[PBEsol+DMFT] ZnMnF₄ (P1̄) (remark: not the ground state): largest persistent d-electron local moment in the paramagnet = 4.921 Bohr magnetons, maximum equal-time d-shell moment = 4.929 Bohr magnetons
[PBEsol+DMFT] Ti3Au (P4/mmm), +2% biaxial strain in the (001) plane: largest persistent d-electron local moment in the paramagnet = 0.192 Bohr magnetons, maximum equal-time d-shell moment = 1.683 Bohr magnetons, quasiparticle mass enhancement 1/Z = 1.217
[PBEsol+DMFT] VHf₂S₂Se₄ (Cm), (001) in-plane biaxial strain of -1%: largest persistent d-electron local moment in the paramagnet = 1.156 Bohr magnetons, maximum equal-time d-shell moment = 2.009 Bohr magnetons, quasiparticle mass enhancement 1/Z = 1.911
[PBEsol+DMFT] La2Ni2GeAs (P-6m2): largest persistent d-electron local moment in the paramagnet = 0.089 Bohr magnetons, maximum equal-time d-shell moment = 1.019 Bohr magnetons
[PBEsol+DMFT] InRh₂Ca (R3̄m): largest persistent d-electron local moment in the paramagnet = 0.128 Bohr magnetons, maximum equal-time d-shell moment = 1.127 Bohr magnetons, quasiparticle mass enhancement 1/Z = 1.209
[PBEsol+DMFT] Cr3Al (Fm-3m): largest persistent d-electron local moment in the paramagnet = 1.529 Bohr magnetons, maximum equal-time d-shell moment = 2.587 Bohr magnetons, quasiparticle mass enhancement 1/Z = 2.904
[PBEsol+DMFT] Pt₃Co (Pm3̄m): largest persistent d-electron local moment in the paramagnet = 1.760 Bohr magnetons, maximum equal-time d-shell moment = 1.977 Bohr magnetons
[PBEsol+DMFT] CuP₂MoSe₆ (C2/m): largest persistent d-electron local moment in the paramagnet = 0.428 Bohr magnetons, maximum equal-time d-shell moment = 1.785 Bohr magnetons, quasiparticle mass enhancement 1/Z = 1.282
[PBEsol+DMFT] CdPt₂Mo (P4/mmm), at the lattice parameters of CrPt₂Cd: largest persistent d-electron local moment in the paramagnet = 0.137 Bohr magnetons, maximum equal-time d-shell moment = 1.789 Bohr magnetons, quasiparticle mass enhancement 1/Z = 1.083
[PBEsol+DMFT] Ni₂Au₂Co (I4mm): largest persistent d-electron local moment in the paramagnet = 1.511 Bohr magnetons, maximum equal-time d-shell moment = 1.813 Bohr magnetons
[PBEsol+DMFT] FeMn₂As (F4̄3m), neutral Mn-site vacancy (next to 4 As and 4 Mn), 32-site supercell: largest persistent d-electron local moment in the paramagnet = 3.067 Bohr magnetons, maximum equal-time d-shell moment = 3.307 Bohr magnetons
[PBEsol+DMFT] CuGeF₄ (C2/c), at the lattice parameters of MnGeF₄: largest persistent d-electron local moment in the paramagnet = 0.977 Bohr magnetons, maximum equal-time d-shell moment = 0.993 Bohr magnetons